DFT results

Within r2SCAN+rVV10, KSbS$_2$ (No. 13) is found to have a magnitude of C$_Q$(Sb) of 350 MHz and a highest nuclear quadrupole resonance frequency of antimony of 97.0 MHz. Within r2SCAN, Sr$_2$Ir$_3$As$_4$ (No. 69) is found to have a magnitude of C$_Q$(As) of 104 MHz and a highest nuclear quadrupole resonance frequency of arsenic of 52.3 MHz. CaLa$_2$Ni$_6$Pt$_3$ (No. 166) was studied in r2SCAN, where its magnitude of C$_Q$(La) equals 15.8 MHz, its highest nuclear quadrupole resonance frequency of lanthanum equals 3.38 MHz, its nickel electric field gradient (V$_{zz}$) equals -1.88 ×10²¹ V/m², its asymmetry parameter η of the Ni EFG tensor equals 0.87, its magnitude of C$_Q$(Ni) equals 7.36 MHz and its highest nuclear quadrupole resonance frequency of nickel equals 4.12 MHz. Cs$_2$Li$_2$NpS$_4$ (No. 12) was studied in r2SCAN+rVV10, where its magnitude of C$_Q$(Li) equals 0.054 MHz and its highest nuclear quadrupole resonance frequency of lithium equals 0.031 MHz. Within r2SCAN, ScTaGe (No. 139) is found to have a magnitude of C$_Q$(Ta) of 736 MHz, a highest nuclear quadrupole resonance frequency of tantalum of 150 MHz, a germanium electric field gradient (V$_{zz}$) of -2.06 ×10²¹ V/m², an asymmetry parameter η of the Ge EFG tensor of 0.00, a magnitude of C$_Q$(Ge) of 9.75 MHz and a highest nuclear quadrupole resonance frequency of germanium of 1.63 MHz. Within r2SCAN, double perovskite La$_2$MgZrO$_6$ is found to have a magnitude of C$_Q$(Mg) of 0.853 MHz, a highest nuclear quadrupole resonance frequency of magnesium of 0.228 MHz, a zirconium electric field gradient (V$_{zz}$) of -1.88 ×10²¹ V/m², an asymmetry parameter η of the Zr EFG tensor of 0.90, a magnitude of C$_Q$(Zr) of 8.01 MHz and a highest nuclear quadrupole resonance frequency of zirconium of 2.15 MHz. Within r2SCAN+rVV10, Cs2CdGeS4 (Fddd) is found to have a magnitude of C$_Q$(S) of 21.2 MHz and a highest nuclear quadrupole resonance frequency of sulfur of 11.5 MHz. Zr3Pd2ZnAl3 (P-62m) was studied in r2SCAN, where its magnitude of C$_Q$(Pd) equals 129 MHz, its highest nuclear quadrupole resonance frequency of palladium equals 38.8 MHz, its zinc electric field gradient (V$_{zz}$) equals 4.87 ×10²¹ V/m², its asymmetry parameter η of the Zn EFG tensor equals 0.00, its magnitude of C$_Q$(Zn) equals 14.4 MHz and its highest nuclear quadrupole resonance frequency of zinc equals 4.31 MHz. ZrTi$_2$Zn$_9$ (No. 166) was studied in r2SCAN, where its magnitude of C$_Q$(Ti) equals 0.242 MHz and its highest nuclear quadrupole resonance frequency of titanium equals 0.052 MHz. Within r2SCAN+rVV10, MgZrBi2 (P4/mmm) is found to have a magnitude of C$_Q$(Zr) of 3.91 MHz, a highest nuclear quadrupole resonance frequency of zirconium of 1.17 MHz, a bismuth electric field gradient (V$_{zz}$) of 45.4 ×10²¹ V/m², an asymmetry parameter η of the Bi EFG tensor of 0.00, a magnitude of C$_Q$(Bi) of 463 MHz and a highest nuclear quadrupole resonance frequency of bismuth of 77.2 MHz. Within r2SCAN, InGeTaS5 (P-1) is found to have a magnitude of C$_Q$(Ge) of 19.4 MHz, a highest nuclear quadrupole resonance frequency of germanium of 3.21 MHz, a tantalum electric field gradient (V$_{zz}$) of 6.84 ×10²¹ V/m², an asymmetry parameter η of the Ta EFG tensor of 0.41, a magnitude of C$_Q$(Ta) of 524 MHz and a highest nuclear quadrupole resonance frequency of tantalum of 110 MHz. indium(II) sulfide (No. 58) was studied in r2SCAN, where its magnitude of C$_Q$(S) equals 10.8 MHz and its highest nuclear quadrupole resonance frequency of sulfur equals 5.52 MHz. Ba2CuAsP (Pmmn) was studied in r2SCAN+rVV10, where its magnitude of C$_Q$(Cu) equals 33.9 MHz, its highest nuclear quadrupole resonance frequency of copper equals 17.0 MHz, its arsenic electric field gradient (V$_{zz}$) equals 18.9 ×10²¹ V/m², its asymmetry parameter η of the As EFG tensor equals 0.50, its magnitude of C$_Q$(As) equals 142 MHz and its highest nuclear quadrupole resonance frequency of arsenic equals 74.1 MHz. Within r2SCAN+U, RbMnCmWO$_6$ (No. 4) is found to have a magnitude of C$_Q$(Mn) of 46.1 MHz, a highest nuclear quadrupole resonance frequency of manganese of 13.7 MHz, a tungsten electric field gradient (V$_{zz}$) of 5.85 ×10²¹ V/m² and an asymmetry parameter η of the W EFG tensor of 0.99. Within r2SCAN, Mn4Cu2Ga2N (P4/mmm) is found to have a magnitude of C$_Q$(Ga) of 12.5 MHz, a highest nuclear quadrupole resonance frequency of gallium of 6.56 MHz, a nitrogen electric field gradient (V$_{zz}$) of -0.64 ×10²¹ V/m², an asymmetry parameter η of the N EFG tensor of 0.17, a magnitude of C$_Q$(N) of 0.317 MHz and a highest nuclear quadrupole resonance frequency of nitrogen of 0.251 MHz. CsLaSiS$_4$ (No. 11) was studied in r2SCAN+rVV10, where its magnitude of C$_Q$(La) equals 44.7 MHz, its highest nuclear quadrupole resonance frequency of lanthanum equals 8.63 MHz, its silicon electric field gradient (V$_{zz}$) equals -1.18 ×10²¹ V/m² and its asymmetry parameter η of the Si EFG tensor equals 0.26. ordered Na$_{0.5}$Li$_{0.5}$BNH$_5$ (No. 2) was studied in r2SCAN+rVV10, where its magnitude of C$_Q$(Li) equals 0.207 MHz and its highest nuclear quadrupole resonance frequency of lithium equals 0.106 MHz. Within r2SCAN, RuRh$_5$Pd$_2$ (No. 139) is found to have a magnitude of C$_Q$(Pd) of 27.1 MHz and a highest nuclear quadrupole resonance frequency of palladium of 8.13 MHz. Within r2SCAN, TiMo$_2$B$_2$ (No. 127) is found to have a magnitude of C$_Q$(Mo) of 0.806 MHz, a highest nuclear quadrupole resonance frequency of molybdenum of 0.242 MHz, a boron electric field gradient (V$_{zz}$) of -0.10 ×10²¹ V/m², an asymmetry parameter η of the B EFG tensor of 0.15, a magnitude of C$_Q$(B) of 0.099 MHz and a highest nuclear quadrupole resonance frequency of boron of 0.050 MHz. KLiCeI5 (C2/c) was studied in r2SCAN+U, where its magnitude of C$_Q$(Li) equals 0.016 MHz and its highest nuclear quadrupole resonance frequency of lithium equals 0.009 MHz. MgCuAs$_2$ (No. 69) was studied in r2SCAN, where its magnitude of C$_Q$(Cu) equals 6.28 MHz and its highest nuclear quadrupole resonance frequency of copper equals 3.51 MHz. Be2(BO3)Br (R-3c) was studied in r2SCAN, where its magnitude of C$_Q$(B) equals 2.54 MHz, its highest nuclear quadrupole resonance frequency of boron equals 1.27 MHz, its oxygen electric field gradient (V$_{zz}$) equals 6.28 ×10²¹ V/m², its asymmetry parameter η of the O EFG tensor equals 0.76, its magnitude of C$_Q$(O) equals 3.89 MHz and its highest nuclear quadrupole resonance frequency of oxygen equals 1.07 MHz. Within r2SCAN, SrAu$_{10}$In$_2$ (No. 69) is found to have a magnitude of C$_Q$(In) of 63.0 MHz and a highest nuclear quadrupole resonance frequency of indium of 9.64 MHz. Within r2SCAN, Sr$_2$LaZn$_9$ (No. 166) is found to have a magnitude of C$_Q$(La) of 38.9 MHz and a highest nuclear quadrupole resonance frequency of lanthanum of 8.33 MHz.